Calculated properties

| compound | space group | method | result |
|---|---|---|---|
| Ge1 Sc1 | Cmcm | DFT (PBEsol) | unit-cell volume 148.6 Å³; number of formula units Z 4; volume per atom 18.57 Å³ |
| Ge1 Li2 Mg1 S3 Se1 | P1 | DFT (PBEsol) | unit-cell volume (Z = 1) 171.5 Å³; volume per atom 21.44 Å³ |
| O6 Pb2 Ru1 Sr1 | R-3 | HSE06 hybrid DFT | unit-cell volume (hexagonal axes, Z = 3) 443.0 Å³ |
| Mg2Y3Al | P-3m1 | DFT (PBEsol) | unit-cell volume 150.0 Å³; number of formula units Z 1 |
| As1 Bi5 Sr8 | I-4 | r2SCAN meta-GGA | unit-cell volume (28 atoms) 1016 Å³ |
| Cd1 Hg1 S2 | P-4m2 | PET-OMAD-S (machine-learned potential) | unit-cell volume 100.1 Å³; number of formula units Z 1 |
| Co1 In4 | Pm-3m | r2SCAN meta-GGA | unit-cell volume 121.5 Å³; number of formula units Z 1; volume per atom 24.31 Å³ |
| WP | P-6m2 | DFT (PBE) | unit-cell volume (2 atoms) 29.34 Å³ |
| Nb5 Pt1 | C2/m | r²SCAN+SOC | unit-cell volume 210.0 Å³; number of atoms in the cell 12 |
| Al1 As1 In1 P1 | P-4m2 | PET-OMAD-S (machine-learned potential) | unit-cell volume (8 atoms) 192.2 Å³ |
| Al1 Si2 Zr2 | P4/mbm | r2SCAN meta-GGA | unit-cell volume (10 atoms) 171.9 Å³ |
| O4 Ru1 Ti1 | I41md | r2SCAN meta-GGA | unit-cell volume (24 atoms) 252.7 Å³ |